Simulation summary

double perovskite Nd₂MgIrO₆
functional: DFT-r2SCAN
constant-volume heat capacity at 50 K: 33 J/(mol K)
constant-volume heat capacity at 100 K: 82 J/(mol K)
constant-volume heat capacity at 200 K: 158 J/(mol K)
constant-volume heat capacity at 298 K: 196 J/(mol K)
constant-volume heat capacity at 600 K: 234 J/(mol K)
constant-volume heat capacity at 1000 K: 243 J/(mol K)

Ag₂CuSbS₄ (space group I-42m)
functional: DFT-r2SCAN
constant-volume heat capacity at 50 K: 75.2 J/(mol K)
constant-volume heat capacity at 100 K: 126.4 J/(mol K)
constant-volume heat capacity at 200 K: 172.0 J/(mol K)
constant-volume heat capacity at 298 K: 185.6 J/(mol K)
constant-volume heat capacity at 600 K: 196.0 J/(mol K)
constant-volume heat capacity at 1000 K: 198.4 J/(mol K)

strontium indium fluoride SrInF₅ (space group C2/c)
functional: DFT-r2SCAN
constant-volume heat capacity at 50 K: 44.8 J/(mol K)
constant-volume heat capacity at 100 K: 91.7 J/(mol K)
constant-volume heat capacity at 200 K: 135.8 J/(mol K)
constant-volume heat capacity at 298 K: 153.3 J/(mol K)
constant-volume heat capacity at 600 K: 168.7 J/(mol K)
constant-volume heat capacity at 1000 K: 172.2 J/(mol K)

HfZrSeS₅ (space group Pm)
functional: r2SCAN+rVV10
constant-volume heat capacity at 50 K: 41.6 J/(mol K)
constant-volume heat capacity at 100 K: 100.8 J/(mol K)
constant-volume heat capacity at 200 K: 159.2 J/(mol K)
constant-volume heat capacity at 298 K: 178.4 J/(mol K)
constant-volume heat capacity at 600 K: 193.6 J/(mol K)
constant-volume heat capacity at 1000 K: 197.6 J/(mol K)

scandium magnesium carbide Sc₃MgC (space group Pm-3m)
functional: DFT-r2SCAN
constant-volume heat capacity at 50 K: 16.0 J/(mol K)
constant-volume heat capacity at 100 K: 56.0 J/(mol K)
constant-volume heat capacity at 200 K: 96.0 J/(mol K)
constant-volume heat capacity at 298 K: 109.5 J/(mol K)
constant-volume heat capacity at 600 K: 120.5 J/(mol K)
constant-volume heat capacity at 1000 K: 123.0 J/(mol K)

intermetallic Sc₅Sn₃ (space group P6₃/mcm)
functional: DFT-r2SCAN
constant-volume heat capacity at 50 K: 57.6 J/(mol K)
constant-volume heat capacity at 100 K: 130.4 J/(mol K)
constant-volume heat capacity at 200 K: 176.8 J/(mol K)
constant-volume heat capacity at 298 K: 188.8 J/(mol K)
constant-volume heat capacity at 600 K: 196.8 J/(mol K)
constant-volume heat capacity at 1000 K: 198.4 J/(mol K)

barium lanthanum tantalum nitride BaLa₂Ta₂N₆ (space group I4/mmm)
functional: DFT-r2SCAN
constant-volume heat capacity at 50 K: 58 J/(mol K)
constant-volume heat capacity at 100 K: 121 J/(mol K)
constant-volume heat capacity at 200 K: 189 J/(mol K)
constant-volume heat capacity at 298 K: 223 J/(mol K)
constant-volume heat capacity at 600 K: 257 J/(mol K)
constant-volume heat capacity at 1000 K: 268 J/(mol K)

lanthanum scandium selenide LaScSe₃ (space group Pnma)
functional: r2SCAN+rVV10
constant-volume heat capacity at 50 K: 44.5 J/(mol K)
constant-volume heat capacity at 100 K: 88.0 J/(mol K)
constant-volume heat capacity at 200 K: 113.0 J/(mol K)
constant-volume heat capacity at 298 K: 119.0 J/(mol K)
constant-volume heat capacity at 600 K: 123.5 J/(mol K)
constant-volume heat capacity at 1000 K: 124.0 J/(mol K)